We ran a thermal average over PBEsol's bands (fitted to HSE06's) on Cs3AgSe2 (R-3c) and found that its electrons' conductivity mass is 0.38 mₑ.